- Ca2PtAu3 intermetallic [R-3m]: DFT-PBEsol elastic constant C33 194.1 GPa, elastic constant C44 44.98 GPa, Drude plasma energy (mean over directions) 4.334 eV, Drude plasma energy (in the basal plane) 4.648 eV, Drude plasma energy (along c) 3.625 eV, resistivity times mean free path, ρλ (mean over directions) 16.21 10⁻¹⁶ Ω m²
- NaOsCl5 [C2/c]: r2SCAN+rVV10 field gradient Vzz (Na) -0.64 ×10²¹ V/m², field gradient's asymmetry (Na) 0.82, quadrupole coupling size (Na) 1.60 MHz, highest NQR line (Na) 0.886 MHz
- CaBi2O4 (calcium bismuth oxide) [C2/m]: WC onset of strong absorption (10 per μm) 3.377 eV, reflectance at 589 nm 19.27 %, refractive index at 589 nm 2.565, extinction coefficient at 589 nm 0.005, refractive index at 193 nm 2.281, extinction coefficient at 193 nm 1.631
- ZnBeGe2As4 [I-42m], 600 K: DFT-r2SCAN lattice thermal conductivity within one 100 nm grain (a) 7.0 W/(m K), lattice thermal conductivity within one 100 nm grain (b) 7.0 W/(m K), lattice thermal conductivity within one 100 nm grain (c) 4.8 W/(m K)
- RbFeCrTe3 (rubidium iron chromium telluride) [P21/m]: r2SCAN+rVV10 resistivity times mean free path along worst axis 808 ×10⁻¹⁶ Ω m², spin polarisation of current 34 %
- Ba2RuPtGa6 intermetallic [R-3m]: DFT-r2SCAN field gradient Vzz (Ba) -8.13 ×10²¹ V/m², field gradient's asymmetry (Ba) 0.00, quadrupole coupling size (Ba) 46.4 MHz, highest NQR line (Ba) 23.2 MHz, field gradient's asymmetry (Ru) 0.00
- C10H10F6N2O4 [P21/c]: r2SCAN + SOC r2SCAN gap with the coupling 4.80 eV
- CsAcSnSe3 [P21/m]: r2SCAN+rVV10 volume 38.7 Å³/atom